| crystal | symmetry | system | method | remark | result |
|---|---|---|---|---|---|
| ErSF | P4/nmm | at a temperature of 600 K | DFT-r2SCAN | - | median mean free path Λ of thermal energy carriers 9.1 nm; median group velocity v_g of the heat carriers 2.7 km/s; τ_median of heat-conducting phonons 3.1 ps |
| NaMg4P3 | R-3m | - | DFT-r2SCAN | - | formation energy -0.8 eV per atom |
| ScTaN2 | P63/mmc | plane: (0 0 1), along: 2 1 0 | DFT-r2SCAN | - | shear strength of the perfect crystal 26.6 GPa; shear strain corresponding to the ideal shear strength 18 % |
| TiN(001) bonded to YF3(010) | - | - | r2SCAN+rVV10 | - | interfacial spacing d 2.12 Å |
| BaGe7P12 | R-3 | - | HSE06 + spin-orbit coupling | - | undoped electrical conductivity over relaxation time along the a axis at 900 K 0.00062 ×10¹⁸ per Ω m s; c-axis electrical conductivity per relaxation time σ/τ of the undoped material at 900 K 0.0010 ×10¹⁸ per Ω m s |
| NaGaTe2 | Cmc21 | - | DFT-r2SCAN | - | computed E_g^dir 0.82 eV |
| Na5LiCl3Br3 | P1 | - | DFT-r2SCAN | - | formation energy -1.9 eV per atom |
| NdMgPt | P-62m | - | DFT-r2SCAN | - | V_zz at the Mg nucleus 0.76 ×10²¹ V/m²; asymmetry parameter of the electric field gradient at Mg 0.49; magnitude of e²qQ/h at the Mg site 3.66 MHz; Mg NQR frequency ν_NQR (highest line) 1.05 MHz |
| C24H16F4I2N2 | P-1 | +2.4% strain along [010], no Poisson relaxation | rVV10 | - | ⟨d_NN⟩ 1.244 Å; min. C–1NN distance 1.088 Å; maximum first-shell bond length around carbon 1.511 Å |
| SrRhC2 | P4_1 | - | DFT-r2SCAN | - | mean atoms-in-molecules (AIM) basin volume for Sr 17.1 Å³; mean atoms-in-molecules (AIM) basin volume for Rh 20.1 Å³; mean atoms-in-molecules (AIM) basin volume for C 12.2 Å³ |
| calcium zirconium selenide | P6_3/mmc | - | r2SCAN+rVV10 | - | CIE 1976 lightness 65; a* value -3; b* coordinate in CIELAB colour space 7; chroma (C*_ab) 7 |
| Zn5S4Se | R3m | - | DFT-PBEsol | - | lowest ω_opt(Γ) (< 0 if imaginary) 43.07 cm-1; average high-frequency dielectric constant 6.356; directionally averaged long-wavelength refractive index 2.521 |
| HfCo5 | F-43m | - | DFT-PBEsol | - | lowest ω_opt(Γ) (< 0 if imaginary) 124.1 cm-1 |
| Ba2PbTeO6 | C2/m | - | DFT-r2SCAN | - | V_zz at the Te nucleus -0.38 ×10²¹ V/m²; asymmetry parameter of the electric field gradient at Te 0.39 |
| Cs5ScWO4(BO3)2(001) surface | P2_1 | - | DFT-r2SCAN | - | surface energy γ 0.1 J m-2 |
| Ti4SnSbN2 | P-6m2 | - | DFT-r2SCAN | metallic, and in good metals electrons carry most of the heat | bulk/shear modulus ratio 2.26; longitudinal elastic wave velocity (v_l) 6.03 km/s; shear wave velocity 3.18 km/s; mean sound velocity v_m 3.55 km/s; Debye characteristic temperature 434 K; κ_L,min 1.2 W/mK |